formula  space group  case  method  remark  result  expt.
dinickel boride  P-1  -  DFT (r2SCAN)  -  real part of the dielectric constant at a wavelength of 633 nm -2.5; imaginary part of the relative permittivity at 633 nm 19  -
KEuCu2Te4(100)  P4mm  terminated by KCuTe2 over EuCuTe2  r²SCAN+rVV10  -  workfunction 3.96 eV  -
Rh4CuAl5  P4/mmm  -  BLYP  -  V/N 14.0 Å³/atom  -
Pb6Se2SBr6  C2/m  -  r²SCAN+rVV10  -  V/N 32.2 Å³/atom  -
Cs3NpCl8  Cc  -  r²SCAN+U  -  V/N 34.6 Å³/atom  -
MgNbCo4Ga2  P4/mmm  -  LAK  -  electronic DOS in a window of about ±0.2 eV centered on the Fermi energy 0.547 states/eV per atom; spin polarisation of the electronic states near the Fermi level 19.60 %; largest local magnetic moment (spin contribution) 0.730 μB  -
BaSeO3  P21/m  (10-1) surface, ending in Se over 2 O  DFT (r2SCAN)  -  outward relaxation of surface Se atoms relative to the slab center 0.09 Å  -
BaAg2GeS4  I-42m  neutral sulfur vacancy (V_S), under sulfur-rich conditions  DFT (r2SCAN)  -  energy of formation with atoms fixed at their unrelaxed positions 2.88 eV; change in net magnetic moment 0.0 μB  -
Mg2MnVO6  P1  -  r²SCAN+U  -  energy above the ground-state hull 96 meV/atom; mass density 4.18 g/cm³  -
Sn2Sb2Te5  P-3m1  -  r²SCAN+rVV10  -  Im ε_inter at ħω = 3 eV 12; Im ε_inter at ħω = 5 eV 4.8  -
zircon (ZrSiO4)  -  phosphorus replacing silicon (P_Si)  r²SCAN with HSE06 band edges  -  ZPL for capture of a valence-band hole (initial charge state 0) 5.46 eV; lattice reorganization energy λ (h⁺ capture, initial q = 0) 0.76 eV; mean phonon energy Eph for capture of a hole by the 0 charge state 94 meV; lower bound on the HR factor for hole capture at charge 0 8.0; classical barrier ΔEb for non-radiative hole capture in the 0 charge state 7.27 eV; emission peak energy for radiative hole capture in charge state 0 4.70 eV  -
Co2NiIr  I-4m2  -  DFT (r2SCAN)  -  unscreened Drude ħω_p 5.69 eV; smallest principal Drude plasma energy ħω_p 5.51 eV; plasmonic FOM (−Re ε/Im ε) at 633 nm 0.24; solar energy absorption of an opaque layer 32 %; daylight transmittance of a 10 nm film 14 %; width of the hyperbolic region 0.00 eV  -
GeCu2O4  C2/c  -1.5% biaxial strain in the (110) plane  DFT (PBEsol)  doubtful: it relaxed to a cell whose proportions differ from the given one's by over 8%  magnetic moment per atom 0.00 μ_B/atom  -
film of a-Lu0.6Ta0.4O1.9 on ML WSe2  -  -  DFT (r2SCAN)  a learned potential made the glass; this method failed its lab check  density of the dielectric 8.695 g/cm³; high-frequency dielectric constant of the insulator 3.893  -
FrNa2NbS4  I-42m  -  r²SCAN+rVV10 shifted to the HSE06 gap  -  direct optical absorption onset E_onset at 1 μm⁻¹ 3.19 eV; theoretical absorption onset energy minus bandgap 0.09 eV; direct optical absorption onset E_onset at 10 μm⁻¹ 3.51 eV; optical absorption coefficient for vertical transitions at a wavelength of 589 nm 0.00 per μm; theoretical maximum power conversion efficiency of a 0.5 μm thick solar cell from direct absorption 2.8 %  -
C40 tantalum digermanide  -  -  DFT (r2SCAN)  -  rigidity modulus 116 GPa; Young's modulus E 282 GPa; Poisson coefficient 0.21; mass density 11.3 g/cm³; incompressibility K 161 GPa; universal anisotropy factor AU 0.12  density 11.392 g/cm³ (CrSi2 type, X-ray density)
Sr4SbPO  I4mm  -  r²SCAN+rVV10 and r²SCAN  -  position of the strongest infrared absorption band 342 cm-1; integrated intensity of the strongest infrared absorption band 1158 km/mol; total integrated IR intensity 3653 km/mol; frequency of the highest polar LO mode 379 cm-1  -
1:2 ordered perovskite barium magnesium niobate  -  neutral magnesium vacancy (V_Mg), under magnesium-rich conditions  DFT (r2SCAN)  -  ΔEf 9.40 eV  -
hexagonal PdTe (10-10) on CsCl-type NdZn (110)  -  -  r²SCAN+rVV10  -  W_sep 2.39 J/m^2; shortest nearest-neighbor distance across the interface 2.51 Å; contact potential 1.53 eV  -
HP-rubidium triborate  -  -  DFT (r2SCAN)  -  hole effective mass along the c axis 1.8 m_e; effective hole mass mh along the reciprocal axis a* 9.2 m_e; hole mass along the b-axis 24 m_e  -
Pb2LaNbO6  I4/m  -  r²SCAN+rVV10  -  harmonic mean of the directional hole effective masses 0.656 m_e  -
LaMg2Cu9  P63/mmc  -  DFT (r2SCAN)  -  density of states at the Fermi level 0.38 per eV per atom  -
BaZn(CO3)F2  P63/m  -  phonons at Γ and the response to a field (r²SCAN)  -  εs (AMSET input) 10.4; effective polar optical phonon energy 39 meV  -
ilmenite-type TiSnO3  R-3  F on O's site  r²SCAN+rVV10 with HSE06 band edges  further charges may be stable  (+1/0) charge transition level above the VBM 1.24 eV; (+1/0) charge transition level below the CBM 0.65 eV  -